Calculated properties

Compound, Symmetry, Case, Method, Remark, Result
silver indium sulfide, "R-3m, No. 166", -, hybrid DFT (HSE06), -, ΔHf -0.47 eV atom⁻¹
CaPdAuGe2, "I-4m2, No. 119", -, DFT (r2SCAN), -, calculated fundamental gap including spin–orbit effects 0.00 eV
D019 Fe3Ge(10-11) surface, -, 2 Fe termination above FeGe, DFT (r2SCAN), -, γ_surf 1.91 J m-2
FrRbO2, "C2/c, No. 15", -, r2SCAN+rVV10, -, average Bader volume per Fr atom 39.3 Å^3; average Bader volume per Rb atom 26.7 Å^3; average Bader volume per O atom 16.1 Å^3
Sc2MgZn16, "R3m, No. 160", -, DFT (r2SCAN), -, λ_dip (reflectance) 630 nm; reflectance at the local minimum of the reflection spectrum 58 %
LaPt4GaAl2, "R-3m, No. 166", -, DFT (r2SCAN), -, product of resistivity and electron mean free path along the least favourable axis 54.9 ×10⁻¹⁶ Ω m²
ScUBr6, "C2/m, No. 12", -, r2SCAN+rVV10, -, [101] hole mass 15 m_0
Ba2AlIn3O8, P3, -, hybrid DFT (HSE06), doubtful: it includes the strain energy of another functional's geometry, formation energy referenced to the P6322 phases of BaAl2O4 and BaIn2O4 11.95 meV per atom
AgHgSe, "C2/m, No. 12", -, r2SCAN+rVV10, -, Ag-site Vzz -18.0 ×10²¹ V/m²; EFG asymmetry parameter η at the Ag site 0.14; Se-site Vzz 12.8 ×10²¹ V/m²; EFG asymmetry parameter η at the Se site 0.73
SrPd(PO4)2, C2/c, -, hybrid DFT (HSE06), -, calculated direct gap Eg^dir 2.91 eV; calculated fundamental gap including spin–orbit effects 2.60 eV
CuAuTe, "C2/m, No. 12", -, hybrid DFT (HSE06), -, calculated band gap 0.00 eV
Ti2ZnB2, "Cmmm, No. 65", -, r2SCAN with the coupling to phonons, -, r2SCAN Sommerfeld coefficient 4.12 mJ/(mol K²)